Computed values

platinum digermanide (Pnnm, orthorhombic), neutral Pt antisite on the Ge site, 24-atom host supercell, Ge-rich regime by SCAN (remark: doubtful: it includes the strain energy of another functional's geometry) → formation energy 2.3 eV
ferroelectric lithium niobate (R3c, rhombohedral), neutral Nb monovacancy, 40-atom supercell, referenced to the pure elements by SevenNet-l3i5 (machine-learned potential) → formation energy 16.0 eV
Cd2SSe (P4/mmm, tetragonal), neutral S monovacancy, 32-atom supercell, referenced to the pure elements by PET-MAD-S 1.6 (machine-learned potential) → formation energy 1.9 eV
molybdenum mononitride (P63/mmc, hexagonal), neutral N monovacancy, 32-atom host supercell, Mo-rich regime by DFT (PBEsol) → formation energy 0.4 eV
Zr5InSb2 (I4/mcm), neutral In vacancy, In-rich by r²SCAN+rVV10 → formation energy 2.9 eV
Ga3AlAs4 (P-4m2, tetragonal), neutral Ga monovacancy (site 2 of 2), in-plane strain: +1% biaxial, plane: (001), cell size: 32 atoms, μ_i = μ_i(pure element) by MS2 (remark: doubtful: it includes the strain energy of another functional's geometry) → formation energy 3.6 eV
GeSiO4 (C2221), neutral O vacancy (site 1 of 2), 24-atom cell, from the pure elements by DFT (PBE) → formation energy 3.6 eV
Ta2Nb4AsP5 (Cm, monoclinic), neutral Nb antisite on the Ta site (site 2 of 2), 36-atom supercell, referenced to the pure elements by SevenNet-l3i5 (machine-learned potential) → formation energy -0.1 eV
rock-salt cobalt(II) oxide (Fm-3m, cubic), neutral O monovacancy, oxygen-rich environment by r²SCAN+U → formation energy 4.7 eV
Li2AuGa (F-43m, cubic), neutral Li antisite on the Ga site, 32-atom supercell, referenced to the pure elements by PET-OMAD-S (machine-learned potential) → formation energy 0.6 eV
Ti2Si3C5 (P3m1, trigonal), neutral Si monovacancy (site 1 of 3), 30-atom supercell, referenced to the pure elements by DFT (PBEsol) (remark: doubtful: it includes the strain energy of another functional's geometry) → formation energy 7.4 eV
Cd4HgS5 (Cm, monoclinic), neutral S monovacancy (site 2 of 5), 30-atom supercell, referenced to the pure elements by DFT (PBE) → formation energy 1.2 eV